Simulation summary

We ran r2SCAN+rVV10 on Ge3Se4 (space group C2/m) and found that its volume of the conventional unit cell (Z = 4) is 762.7 Å³ and its volume per atom is 27.24 Å³. We ran SCAN on K2TiBr4I2 (space group C2/m) and found that its volume of the conventional unit cell (Z = 2) is 619.4 Å³.